DFT results

ScOCl (Pmmn) was studied in r²SCAN+rVV10, where its energy per unit area required to peel a layer from the bulk equals 12.7 meV/Å^2.
Within r²SCAN+D4, Si(SO4)2 (P-3) is found to have an energy per unit area required to peel a layer from the bulk of 11.1 meV/Å^2 and an exfoliation energy excluding the vdW contribution of 0.50 meV/Å^2.
Within r²SCAN+rVV10, AcCBr (C2/m) is found to have an energy per unit area required to peel a layer from the bulk of 12.4 meV/Å^2.
Within r²SCAN+rVV10, WCrI6 (R3) is found to have an energy per unit area required to peel a layer from the bulk of 14.1 meV/Å^2.
Within optB86b-vdW, 1T-NbS2 is found to have an energy per unit area required to peel a layer from the bulk of 29.7 meV/Å^2.
ZrNBr (Pmmn) was studied in r²SCAN+rVV10, where its energy per unit area required to peel a layer from the bulk equals 14.0 meV/Å^2.
Within r²SCAN+rVV10, AgP3Se6 (R3) is found to have an energy per unit area required to peel a layer from the bulk of 16.8 meV/Å^2.
HfGeTe4 (Cmc21) was studied in r²SCAN+D4, where its energy per unit area required to peel a layer from the bulk equals 18.1 meV/Å^2, its ionisation energy of a free-standing layer equals 4.94 eV, its isolated-layer net areal moment density m/A equals 0 μB per nm², its calculated monolayer Eg,dir − Eg equals 0.00 eV and its calculated band gap shift of the free-standing single layer relative to the bulk equals 0.49 eV.
Within rev-vdW-DF2, TlOH (P-3m1) is found to have an energy per unit area required to peel a layer from the bulk of 18.5 meV/Å^2.
Within r²SCAN+rVV10, SnLa2I2 (R-3m) is found to have an energy per unit area required to peel a layer from the bulk of 11.9 meV/Å^2.
PbFCl-type CaHBr (orbitals: Br Ca H) was studied in r²SCAN+rVV10, where its energy per unit area required to peel a layer from the bulk equals 16.9 meV/Å^2, its relative Br-s weight at the valence band edge of the isolated layer equals 0.0 %, its relative Br-p weight at the valence band edge of the isolated layer equals 0.0 %, its relative Ca-s weight at the valence band edge of the isolated layer equals 0.0 %, its Ca d character at the valence band maximum of the free-standing monolayer equals 41 % and its relative H-s weight at the valence band edge of the isolated layer equals 59 %.
RbCsO (R-3m) was studied in vdW-DF3-opt2, where its energy per unit area required to peel a layer from the bulk equals 9.1 meV/Å^2.
Within vdW-DF-cx, LaAlI (P-3m1) is found to have an energy per unit area required to peel a layer from the bulk of 14.6 meV/Å^2.
Zn2P2Se6 (P-31m) was studied in r²SCAN+rVV10, where its energy per unit area required to peel a layer from the bulk equals 16.5 meV/Å^2.
3R-MoTe2 (R3m) was studied in r²SCAN+rVV10, where its energy per unit area required to peel a layer from the bulk equals 21.7 meV/Å^2.
MoSeS (P-3m1) was studied in r²SCAN+D4, where its energy per unit area required to peel a layer from the bulk equals 18.3 meV/Å^2, its ionisation energy of a free-standing layer equals 5.83 eV, its isolated-layer net areal moment density m/A equals 0 μB per nm², its calculated monolayer Eg,dir − Eg equals 0.05 eV and its calculated band gap shift of the free-standing single layer relative to the bulk equals 0.71 eV.